Calculated properties

tetragonal MgCr2O4 [I4_1/amd], H_i⁰, 28-atom cell by r²SCAN -> net spin moment of the cell 1 μB, largest spin moment on one atom 3.482 μB
monoclinic GeSi2O6 [C2], Al_Ge, 25% Al by PBE -> net spin moment of the cell 1 μB, largest spin moment on one atom 0.141 μB
trigonal YSc2In3N6 [P3m1], C_N (site 1 of 6), 1 in 18 by PBE (remark: doubtful) -> net spin moment of the cell 0.219 μB, largest spin moment on one atom 0.070 μB
monoclinic MgZnO2 [Cm], Fe_Zn (site 2 of 4), 25% Fe by PBE (remark: doubtful: the moment doesn't fit the electron count, so bands are partly filled on this k-mesh) -> net spin moment of the cell 4.121 μB, largest spin moment on one atom 3.541 μB
cubic perovskite SrCrO3 [Pm-3m], neutral Cr vacancy, 40-atom cell by PBE -> net spin moment of the cell 0.702 μB, largest spin moment on one atom 1.475 μB
monoclinic LuScSi2O7 [C2], Vac_Si⁰, 33-atom cell by AM05 -> net spin moment of the cell 4 μB, largest spin moment on one atom 0.822 μB
tetragonal Ba2SrSn3O9 [P4/mmm], Fe_Sn (site 1 of 2), 1 in 6 by PBEsol (remark: doubtful) -> net spin moment of the cell 3.998 μB
ZrSi5N8 [I-4], Bi substituting for Si (site 1 of 2), 1 in 10 by WC (remark: doubtful) -> net spin moment of the cell 0.333 μB, largest spin moment on one atom 0.059 μB
cubic CsRbSnI6 [F-43m], Nb_Sn, 1 in 4 by PBE (remark: doubtful) -> net spin moment of the cell 0.366 μB, largest spin moment on one atom 0.185 μB
W6PS5Se6, two-dimensional structure, middle pair by PBEsol (remark: doubtful: the moment doesn't fit the electron count, so bands are partly filled on this k-mesh) -> net spin moment of the cell 1.004 μB, largest spin moment on one atom 0.064 μB
spinel CdGa2O4 [Fd-3m], Zn_Ga, 1 in 8 by PBE -> net spin moment of the cell 0.999 μB, largest spin moment on one atom 0.120 μB
orthorhombic Al6P5As [Pmm2], H_i⁰, 24-atom cell by r²SCAN (remark: doubtful) -> net spin moment of the cell 0.082 μB, largest spin moment on one atom 0.010 μB
rhombohedral ScAlO3 [R32], Zn_Al, 1 in 8 by PBE -> net spin moment of the cell 1 μB, largest spin moment on one atom 0.128 μB
monoclinic MgGe2O5 [Pc], P_O (site 2 of 10), 1 in 20 by PBE -> net spin moment of the cell 1 μB, largest spin moment on one atom 0.337 μB
hexagonal BN [P-6m2], Si_B (site 1 of 2), 1 in 18 by rev-vdW-DF2 -> net spin moment of the cell 1 μB, largest spin moment on one atom 0.265 μB
rhombohedral BaTiO3, Fe_Ti, 1 in 7 by PBEsol (remark: doubtful) -> net spin moment of the cell 2 μB
rutile-type SiO2, N_O, under -3.6% of biaxial strain in the (001) plane, 1 in 16 by PBE -> net spin moment of the cell 1 μB
orthorhombic CrO3 [Ama2], Vac_O⁰ (site 1 of 3), 32-atom cell by r2SCAN+rVV10 -> net spin moment of the cell 2 μB
orthorhombic Cs2RbF3 [Fmmm], Se_F (next to 2 Cs and 4 Rb), under -1.2% of biaxial strain in the (110) plane ({100} on the underlying cubic axes), 1 in 15 by r²SCAN -> net spin moment of the cell 1 μB, largest spin moment on one atom 0.722 μB
trigonal Mo2S3Te [P3m1], Vac_S⁰ (site 2 of 3), 24-atom cell by PBEsol -> net spin moment of the cell 0.000 μB, largest spin moment on one atom 0.000 μB
Li3NbS4 [P-43m], Cl substituting for S, 1 in 16 by revPBE -> net spin moment of the cell 1 μB, largest spin moment on one atom 0.659 μB
CdZn3O4 [Amm2], neutral Zn vacancy (site 2 of 2), 32-atom cell by PW91 -> net spin moment of the cell 1.925 μB, largest spin moment on one atom 0.341 μB
orthorhombic In2Al2AsSb3 [Pmm2], Ti_In (next to 4 Sb), 12.5% Ti by r²SCAN -> net spin moment of the cell 0.998 μB, largest spin moment on one atom 0.939 μB
calcite-type InBO3, Vac_B⁰, 40-atom cell by r²SCAN -> net spin moment of the cell 3 μB, largest spin moment on one atom 0.878 μB